First-principles data

Compound; Space group; Theory; Unit-cell volume (5 atoms) [Å³]; Volume per atom [Å³]
Na2CeAs2; P-3m1; r²SCAN+rVV10; 126.7; 25.34